ScBa3P3 in Pnma was studied in r²SCAN+rVV10, where its E_form equals -1.39 eV atom⁻¹.
Within r²SCAN+rVV10 shifted to the HSE06 gap, NpRb2O2Br4 in C2/m is found to have a calculated offset of the absorption onset above the band gap of 0.35 eV, a direct absorption edge (α = 10 μm⁻¹) of 3.68 eV, a direct absorption coefficient at 589 nm of 0.00 per μm and an ideal PCE at 0.5 μm absorber thickness (direct transitions only) of 3.2 %.
Within HSE06 hybrid DFT, Al6Ga2Mn in P-6 is found to have a density of states N(E) averaged over approximately E_F ± 0.4 eV of 0.204 states/eV per atom.
Within r²SCAN + SOC, Zr3Ag2OF12 in R-3m is found to have a r²SCAN bandgap including SOC of 3.45 eV.
Within r2SCAN meta-GGA, Zr3BBi in Cmcm is found to have a rigidity modulus of 72.9 GPa, a modulus of elasticity of 181 GPa, a Poisson ratio (ν) of 0.24, a density of 8.08 g cm⁻³, an incompressibility K of 116 GPa and a universal anisotropy index A^U of 0.48.
Within r2SCAN meta-GGA, MgLaBa2 in P4mm is found to have a spectral width of the indefinite-permittivity range of 0.00 eV and an interband ε_2 averaged over 800–2500 nm of 34.
Within HSE06 hybrid DFT, a S dopant on a N site (SN) in Sc2YN3 in P-3m1 (site 1b at 0 0 0.5) is found to have a (+1/0) defect level above the top of the valence band of 0.91 eV and a (+1/0) defect level below the bottom of the conduction band of 0.00 eV.
CdAg2SiSe3S in Cm was studied in HSE06 + SOC, where its Seebeck coefficient along the maximum-conductivity direction at zero doping and T = 900 K equals -396 μV/K, its Seebeck coefficient S of the undoped material at 900 K along the axis of second-highest conductivity equals -654 μV/K and its intrinsic S at T = 900 K along the principal axis with the smallest σ equals -796 μV/K.
Within r2SCAN meta-GGA, Ti8NiPd3 in P4/mmm is found to have a Ti 3d PDOS at E_F (states/eV/Ti atom) of 0.62, a Ni 3d PDOS at E_F (states/eV/Ni atom) of 0.40 and a Pd 4d PDOS at E_F (states/eV/Pd atom) of 0.21.
Within r²SCAN+U, CrGeWO6 in P4_2nm (at 600 K) is found to have a lattice thermal conductivity along the a axis of 11 W/m-K, a κ_lat (b axis) of 11 W/m-K and a LTC along the c-axis of 11 W/m-K.
VAgGa2 in P4/mmm was studied in PET-OMAD-S (machine-learned potential), where its G_VRH equals 19.13 GPa, its Young's modulus E in the Hill approximation equals 54.37 GPa, its elastic stiffness constant C11 equals 213.3 GPa, its elastic stiffness constant C12 equals 59.18 GPa, its elastic stiffness constant C13 equals 96.20 GPa and its elastic stiffness constant C33 equals 124.3 GPa.
Within HSE06 hybrid DFT, OsNaO3 in R-3 is found to have a total magnetic moment per atom of 0.00 Bohr magnetons per atom.
Within r2SCAN meta-GGA, PtSrSi3 in I4mm is found to have a ρ(300 K) of 23.0 μΩ-cm.
Within r2SCAN meta-GGA, Sc3Pd7 in C2/m is found to have a 44 component of the elastic stiffness tensor in Voigt notation of 75.6 GPa, a 55 component of the elastic stiffness tensor in Voigt notation of 45.0 GPa, a 66 component of the elastic stiffness tensor in Voigt notation of 79.3 GPa, a 15 component of the elastic stiffness tensor in Voigt notation of 8.1 GPa, a 25 component of the elastic stiffness tensor in Voigt notation of 9.2 GPa and a 35 component of the elastic stiffness tensor in Voigt notation of -15.4 GPa.
Within DD-RSH-CAM, a F dopant on a S site (FS) in B1 CaS is found to have a (+1/0) defect level above the top of the valence band of 4.18 eV and a (+1/0) defect level below the bottom of the conduction band of 0.05 eV.
V3C in Pmmn was studied in r2SCAN meta-GGA, where its main component V_zz of the EFG tensor at C equals 1.06 ×10²¹ V/m² and its EFG asymmetry (C) equals 0.65.
Within r2SCAN meta-GGA, GaCr2V in Ama2 is found to have a bulk elastic modulus of 104 GPa.
CoMoF6 in R-3 was studied in r²SCAN+U, where its VBM offset between the two spin channels equals 1.61 eV and its fully spin-polarised energy range at the bottom of the conduction band equals 1.26 eV.
LaMg11Ni in C2/m was studied in r2SCAN meta-GGA, where its E_form equals -0.06 eV atom⁻¹.
Pt4Tm3 in R-3 was studied in r2SCAN meta-GGA, where its number of electrons in occupied 5d states per Tm atom equals 2.0, its centroid of the occupied Tm 5d PDOS (E_F = 0) equals -3.32 eV, its number of electrons in occupied 5d states per Pt atom equals 9.0 and its centroid of the occupied Pt 5d PDOS (E_F = 0) equals -3.38 eV.
Within GW (G0W0 from HSE06), layered NbLiO2 (-3% uniaxial strain along [11-20]) is found to have a calculated electronic band gap of 2.53 eV.
Within r²SCAN with HSE06 band edges, a H interstitial defect (H_i) in Ti4Bi2O11 in C2/c is found to have a (+1/-1) defect level below the bottom of the conduction band of 0.23 eV.
Interstitial O (O_i) in SnK4O4 in P-1 (in the growth that favours it most) was studied in r²SCAN with HSE06 band edges, where its formation energy ΔE_f with the Fermi level at the center of the bandgap equals 1.48 eV.
SnNiTm in Pnma was studied in r2SCAN meta-GGA, where its small-sphere absorption in water over the 400–700 nm range equals 17 μm²/μm³ and its small-sphere absorption in water over the 700–1350 nm range equals 6.8 μm²/μm³.